{"formula": "Sn2ClF3", "sg": "P213", "xc": "r2SCAN", "distance to the next valence band [eV]": 0.00}
{"formula": "strontium zirconium selenide (SrZrSe3)", "sg": "Pnma", "xc": "r²SCAN+rVV10", "distance to the next valence band [eV]": 0.10}
{"formula": "magnesium selenate (MgSeO4)", "sg": "Cmcm", "xc": "r2SCAN", "distance to the next valence band [eV]": 0.15}
{"formula": "CsGaAsH", "sg": "P3m1", "xc": "r²SCAN+rVV10", "distance to the next valence band [eV]": 0.00}
{"formula": "AuSH", "sg": "Aem2", "xc": "r²SCAN+rVV10", "distance to the next valence band [eV]": 1.82}
{"formula": "C17H14FIO2S", "sg": "P-1", "xc": "r²SCAN+rVV10", "distance to the next valence band [eV]": 0.03}
{"formula": "narsarsukite (Na2TiSi4O11)", "xc": "r2SCAN", "distance to the next valence band [eV]": 0.00}
{"formula": "AgZnGaSe3", "sg": "Cm", "xc": "r²SCAN+rVV10", "distance to the next valence band [eV]": 0.48}
{"formula": "ordered NbIrGe0.5Si0.5", "sg": "Pm", "xc": "r2SCAN", "distance to the next valence band [eV]": 0.00}
{"formula": "C28H24N2O4S4", "sg": "P-1", "xc": "r²SCAN+rVV10", "distance to the next valence band [eV]": 0.87}
{"formula": "Cs4AsH", "sg": "C2/c", "xc": "r²SCAN+rVV10", "distance to the next valence band [eV]": 0.00}
{"formula": "BaAgSeF", "sg": "P4/nmm", "xc": "r2SCAN", "distance to the next valence band [eV]": 0.00}
{"formula": "ReBr3", "sg": "R-3m", "xc": "r²SCAN+rVV10", "distance to the next valence band [eV]": 0.00}
{"formula": "KZn2(BO3)Br2", "sg": "R32", "xc": "r2SCAN", "distance to the next valence band [eV]": 0.20}
{"formula": "K6Pd3Br4Cl8", "sg": "Amm2", "xc": "r²SCAN+rVV10", "distance to the next valence band [eV]": 0.14}
{"formula": "Li4Tb3BiS8", "sg": "R-3m", "xc": "r2SCAN", "distance to the next valence band [eV]": 0.64}